## TaRhNi [P63/mmc]
r2SCAN results
conventional cell volume (6 atoms): 82.86 Å³
volume per atom: 13.81 Å³

## Ru4NiPd3P4 [P-43m]
HSE06 results
conventional cell volume: 164.4 Å³
number of atoms in the cell: 12

## K2PdBr5 [P4/mcc]
r2SCAN+rVV10 results
conventional cell volume: 520.8 Å³
number of atoms in the cell: 16

## Ca3Sc4O8 [R-3m]
r2SCAN results
conventional cell volume (hexagonal axes): 568.8 Å³
number of formula units Z: 3

## Co2PbGe2 [P-3m1]
BLYP results
conventional cell volume: 90.43 Å³
number of formula units Z: 1

## Li4MgZnCd2As4 [I-42m]
HSE06 results
conventional cell volume: 468.7 Å³
number of formula units Z: 2

## HfTaSi4 [Amm2]
PBE results
conventional cell volume: 188.5 Å³
number of atoms in the cell: 12

## PtSBr2 [P21/m]
vdW-DF-C09 results
conventional cell volume (8 atoms): 182.4 Å³
volume per atom: 22.80 Å³

## LiAlS2 [P-4m2]
WC results
conventional cell volume (4 atoms): 77.75 Å³

## VNO2F6 [Cmmm]
vdW-DF2 results
conventional cell volume (20 atoms): 238.4 Å³

## NiAs-type BaO [P63/mmc]
r2SCAN results
conventional cell volume: 82.09 Å³
number of atoms in the cell: 4

## Pt3Zn3AlSn [Amm2]
MACE-MPA-0 (machine-learned potential) results
conventional cell volume: 252.8 Å³
number of atoms in the cell: 16
volume per atom: 15.80 Å³

## La4BiAs2P [P2/m]
r2SCAN+rVV10 results
conventional cell volume (Z = 1): 245.2 Å³

## CuGeSe3 [P21/m]
r2SCAN+rVV10 results
conventional cell volume: 236.7 Å³
number of atoms in the cell: 10
volume per atom: 23.67 Å³

## K2SbNbO6 [Fm-3m]
SevenNet-0 (machine-learned potential) results
conventional cell volume (Z = 4): 529.0 Å³

## Ba3B17O4 [Pmn21]
r2SCAN results
conventional cell volume (Z = 4): 1014 Å³